Calculated properties

When the (010) surface of Co2Pt2NiAl (C2/m) (3.7 Å film) is calculated with r2SCAN, the γ_surf is 2.1 J/m2.
We ran HSE06 on BaLa2ZnSe5 (#140) and found that its enthalpy of formation is -2.0 eV atom⁻¹.
We ran r2SCAN+rVV10 on Tl2AgZnBr5 (Cmc21) and found that its shortest Zn–Br distance is 2.39 Å, its shortest Ag–Br distance is 2.72 Å and its shortest Tl–Br distance is 3.17 Å.
When CsV2Br8 (P-1) is calculated with r2SCAN+U+rVV10, the EFG V_zz (Cs) is 1.76 ×10²¹ V/m², the η_Q(Cs) is 0.58, the magnitude of C_Q(Cs) is 0.146 MHz, the highest nuclear quadrupole resonance frequency of cesium is 0.030 MHz, the EFG V_zz (V) is 2.95 ×10²¹ V/m² and the η_Q(V) is 0.71.
When electrons in delafossite copper indium oxide is calculated with r2SCAN+SOC (remark: The undoped crystal's own electrons and holes change the coefficient by 10 μV/K or more up to 10¹⁸ per cm³ at 600 K and up to 10¹⁹ at 900 K, and the second set's often at heavier doping and lower temperature too. Those values hang on the gap, and on giving electrons and holes the same relaxation time. r2SCAN usually makes a gap too narrow. HSE06 gives these bands a gap of 1.68 eV), the Seebeck coefficient S at room temperature and doping concentration 1e+18 cm⁻³ is -407 μV K⁻¹, the Seebeck coefficient S at room temperature and doping concentration 1e+19 cm⁻³ is -216 μV K⁻¹ and the Seebeck coefficient S at room temperature and doping concentration 1e+20 cm⁻³ is -70 μV K⁻¹.
When In6TeO12 (#148) is calculated with HSE06, the computed VBM–CBM gap is 2.9 eV.
We ran r2SCAN+rVV10 on BaO(100) on NbRuSb(100) and found that its work of separation is 0.973 J/m2, its shortest interatomic distance across the interface is 2.08 Å and its interface dipole potential step ΔV is -1.89 eV.
When Mn2MoSe4 (#1) is calculated with r2SCAN, the Pugh's ratio B/G is 1.60, the compressional wave velocity is 3.23 km/s, the transverse sound velocity is 1.89 km/s, the mean sound speed is 2.09 km/s, the θ_Debye is 222 K and the minimum lattice thermal conductivity is 0.49 W/m-K.